Hf3O3N2 (Cm, monoclinic), C-on-N substitution (C_N), site 2a at 0.56 0 0.36 by r2SCAN with HSE06 band edges (remark: further charges may be stable) → unpaired electron count at charge +3 0.00, unpaired electron count at charge 0 1, unpaired electron count at charge -1 0.00
AuPbCl6 (C2/m, monoclinic) by r2SCAN+rVV10 → total DOS at the Fermi energy calculated with SOC 0.11 per eV per atom
Cu2Mg3Sr2 (C2/m, monoclinic), (20-1) surface plane, Mg termination above Cu, Mg and Cu and, on the other side, 2 Sr termination above Mg by DFT-r2SCAN → surface energy γ̄ (mean of top and bottom surfaces) 0.69 J/m2, isotropic part of the mean tensile surface stress 0.4 N/m
α-Al(100)/stannite Cu2CdGeTe4(001) stack by r2SCAN+rVV10 (remark: this method failed a lab check: work of separation) → work of interfacial separation 0.955 J/m2
Cu3Y2Ca (P4/mmm, tetragonal) by DFT-r2SCAN → ρλ along the worst axis 17.0 ×10⁻¹⁶ Ω m²
Nb3GeC (Cmcm, orthorhombic) by DFT-r2SCAN → shear modulus of elasticity 111 GPa, modulus of elasticity in tension 285 GPa, Poisson's ratio (μ) 0.28, calculated density 8.17 g/cm3, inverse volume compressibility 218 GPa, universal anisotropic index 0.49
Ag5SbTe6 (C2/m, monoclinic) by r2SCAN+rVV10 → total DOS at the Fermi energy calculated with SOC 0.50 per eV per atom
C4H6CdO6 (P-1, triclinic) by r2SCAN+rVV10 → E_above_hull 127 meV/atom, cohesion energy 4.62 eV atom⁻¹, calculated density 2.66 g/cm3
wolframite-type WMgO4, small hole polaron by DFT-r2SCAN → energy gain of the trapped state over the delocalized state 0.71 eV, trap level above the valence band edge 1.91 eV, lattice deformation energy 1.20 eV, activation energy for hopping 0.22 eV
Ni2B (P63/mmc, hexagonal) by DFT-r2SCAN → density of states within about 0.2 eV of the Fermi energy 0.613 states/eV per atom, G_VRH 53.10 GPa, VRH Young's modulus 147.1 GPa, c11 239.6 GPa, c12 174.5 GPa, c13 195.1 GPa
DyFe4Ge2 (P42/mnm) by DFT-r2SCAN → g(EF) 0.50 per eV per atom
AuY4PSe2 (P2/m, monoclinic) by DFT-r2SCAN → average QTAIM charge of Y 1.78 e, average QTAIM charge of Au -2.01 e, average QTAIM charge of P -2.04 e, average QTAIM charge of Se -1.53 e